Simulation summary

r2SCAN+U run on monoclinic lithium iron silicate (P21/c, #14) finished: unit cell volume (Z = 4) = 333.8 Å³
PBEsol run on W3VGeSi7 (Imm2) finished: cell volume (24 atoms) = 322.0 Å³
r2SCAN+rVV10 run on BaCdSiTe4 (I222, #23) finished: conventional cell volume (14 atoms) = 497.4 Å³
LDA run on PbSnSe2 (R-3m) finished: conventional cell volume (hexagonal axes) = 316.1 Å³, number of formula units Z = 3